Computed values

InAl3P2As2 (Fmm2, #42) was studied in PET-OMat-S (machine-learned potential), where its total-energy difference E − E(ordered Pmm2) equals -5.796 meV per atom.